Task: estimate the DFT (r2SCAN) result for Ta4Au (Fmmm).
Answer: K0 199 GPa

Task: estimate the r²SCAN with HSE06 band edges result for a V_{Ba} center in triclinic Y₂BaSi₂O₇F₂ (#2) (in the growth that favours it most).
Answer: defect formation enthalpy with the Fermi energy at midgap 0.33 eV

Task: estimate the DFT (r2SCAN) result for tetragonal Au₃V (#129).
Answer: D(EF) with spin-orbit interaction 0.30 per eV per atom

Q: What does DFT (r2SCAN) give for VCrNi6 (Amm2)?
A: The ρλ along the worst axis is 13.6 ×10⁻¹⁶ Ω m² and the current spin polarization is -12 %.

Task: estimate the r²SCAN+rVV10 with HSE06 band edges result for R-3c NaNO₃ (10-14)/Fm-3m SrO (100).
Answer: valence band step from SrO to NaNO₃ -3.27 eV and conduction band step from SrO to NaNO₃ -2.92 eV

Task: estimate the DFT-PBEsol result for MgBi4O8 (P-1).
Answer: formation energy from the elements -1.38 eV per atom

Q: What does HSE06+SOC give for AlP/Al0.5Ga0.5As0.6875Sb0.3125 on GaAs(001)?
A: The conduction band step from AlP to Al₀.₅Ga₀.₅As₀.₆₈₇₅Sb₀.₃₁₂₅ is 0.667 eV, the valence band step from Al₀.₅Ga₀.₅As₀.₆₈₇₅Sb₀.₃₁₂₅ to AlP is -1.20 eV, the calculated bandgap of AlP is 1.89 eV and the calculated bandgap of Al₀.₅Ga₀.₅As₀.₆₈₇₅Sb₀.₃₁₂₅ is 1.36 eV.

Q: What does r²SCAN+SOC give for holes in PrAlH6 (R-3m)?
A: The maximum PF/τ at room temperature is 16 ×10¹⁰ W/(m K² s), the maximum PF/τ at 600 K is 61 ×10¹⁰ W/(m K² s) and the maximum PF/τ at 900 K is 110 ×10¹⁰ W/(m K² s).

Task: estimate the hybrid DFT (HSE06) result for rhombohedral AuFeF₆ (#148).
Answer: minimum optical phonon frequency ω_min at the Γ point (imaginary modes negative) 87.52 cm⁻¹

Task: estimate the DFT (r2SCAN) result for the (001) surface of monoclinic MgAg₂SiSe₃S (#8) (top layer half a layer of Ag, then Se, from the bulk band edges).
Answer: surface electron affinity (EA) 3.74 eV

Q: What does r²SCANh give for tetragonal SnGeO₄ (#119) (-2.4% biaxial strain in the (001) plane)?
A: The calculated Eg^dir is 3.630 eV.

Q: What does EAM (force field) give for orthorhombic Al₃MoTi₂ (#65)?
A: The V/N is 17.5 Å3/atom.

Task: estimate the DFT (r2SCAN) result for tetragonal Mo₅B₂As (#140).
Answer: formation energy from the elements -0.30 eV per atom

Q: What does TPSS give for rhombohedral Al₂Ga₃P₄As (#160) (+0.5% biaxial strain in the (0001) plane)?
A: The direction-averaged hole mass mh (harmonic mean) is 0.242 m_e, the strain energy is 0.512 meV/atom and the average in-plane stress (tensile positive) is 0.897 GPa.

Q: What does GW (G0W0@r²SCAN) give for Mg4Sn3S7 (Imm2) (at 1.5 GPa)?
A: The calculated Eg^dir is 1.080 eV.

Q: What does DFT (r2SCAN) give for monoclinic Cu₃O₅B (#14)?
A: The C44 is 86.9 GPa, the C55 is 38.3 GPa, the C66 is 25.9 GPa, the C15 is 11.5 GPa, the C25 is 6.7 GPa and the C35 is 58.1 GPa.

Task: estimate the DFT (r2SCAN) result for tetragonal Mn₂CaSr₃O₅S₂ (#119) (at 600 K).
Answer: median phonon MFP for thermal transport 8.0 nm, median velocity of the phonons responsible for heat conduction 3.0 km s⁻¹ and median τph (heat carriers) 3.0 ps

Task: estimate the DFT (r2SCAN) result for tetragonal Sn₃La₆N₂ (#139).
Answer: λ at the reflectance dip 570 nm and reflectivity at the dip 38 %

Q: What does r²SCAN+rVV10 give for melt-quenched amorphous Ta–W–Ge–O (15.9 at.% Ta, 7.1 at.% W, 5.4 at.% Ge and 71.7 at.% O) (remark: a learned potential made the glass)?
A: The κ_min (Cahill-Pohl, 300 K) is 0.67 W/m-K, the κ_min (Cahill-Pohl, high-T limit) is 0.71 W/m-K, the longitudinal elastic wave speed is 3.63 km s⁻¹ and the transverse sound speed cT is 2.04 km s⁻¹.

Q: What does r²SCAN+rVV10 give for rhombohedral PdMgBa₂ (#160)?
A: The EFG asymmetry (Mg) is 0.00 and the EFG asymmetry (Pd) is 0.00.

Q: What does DFT-PBEsol give for a Cd_{Ta} center in B-Ta₂O₅ (1 in 8)?
A: The total spin moment ms of the cell is 3 μ_B and the highest spin magnetic moment among all atomic sites is 0.893 μ_B.

Task: estimate the hybrid DFT (HSE06) result for a V_{O} center in monoclinic Al₄Sc₂Ba₆O₁₅ (#13) (site 4g at 0.32 0.18 0.69).
Answer: E(+2/0) - E_VBM 3.52 eV, E_CBM - E(+2/0) 1.85 eV, E(0/-1) - E_VBM 4.96 eV, E_CBM - E(0/-1) 0.41 eV, E(-1/-2) - E_VBM 5.16 eV and E_CBM - E(-1/-2) 0.21 eV

Task: estimate the AM05 result for Al2Si2AsP (Cm) (remark: doubtful).
Answer: electron effective mass 0.34 m_e

Task: estimate the DFT (r2SCAN) result for LaPdGe (P-6m2).
Answer: occupation n_4s per Ge atom 1.4, Ge 4s-band center vs. EF (occupied states) -8.41 eV, occupation n_4p per Ge atom 2.9 and Ge 4p-band center vs. EF (occupied states) -2.21 eV

Task: estimate the rVV10 result for a 2D sheet of triclinic MnAs₂F₁₂ (#2) (1 layer).
Answer: energy of cleavage 0.23 J/m^2

Q: What does hybrid DFT (HSE06) give for tetragonal CoSe (P4/nmm)?
A: The calculated min. direct gap is 0.22 eV.

Q: What does hybrid DFT (HSE06) give for hexagonal AlInTe₂ (#186)?
A: The calculated band-gap energy is 1.29 eV.

Task: estimate the r²SCAN+rVV10 result for 4H SiC (10-10) covered by P-3m1 Ta₂C (10-10), lattice match 3 (remark: this method failed a lab check: work of separation).
Answer: work per unit area to separate the interface into two free surfaces 5.08 J/m^2

Task: estimate the HSEsol+SOC result for trigonal Ni₂HfLaGe₂ (#164).
Answer: near-Fermi-level density of states (DOS, window half-width ≈ 0.2 eV) 0.358 states/eV per atom

Q: What does DFT (r2SCAN) give for orthorhombic AuCu₃Ge (#63)?
A: The occupation n_3d per Cu atom is 9.8, the Cu 3d-band center vs. EF (occupied states) is -3.21 eV, the occupation n_5d per Au atom is 9.7, the Au 5d-band center vs. EF (occupied states) is -5.01 eV, the occupation n_4s per Ge atom is 1.6 and the Ge 4s-band center vs. EF (occupied states) is -9.15 eV.

Task: estimate the DFT (r2SCAN) result for tetragonal Bi₄AgF₁₃ (#82).
Answer: Frohlich constant for electrons 10.1 and average longitudinal optical (LO) phonon energy 45 meV

Task: estimate the r²SCAN shifted to the HSE06 gap result for NaGaOS (Pmc21).
Answer: direct-transition absorption onset at α = 1 × 10⁴ cm⁻¹ 4.19 eV, calculated absorption onset energy minus bandgap 0.12 eV, direct-transition absorption onset at α = 10 × 10⁴ cm⁻¹ 4.86 eV, α_direct at λ = 589 nm 0.00 per μm and η_max of an ideal 0.5 μm thick solar cell (direct transitions only) 0.0 %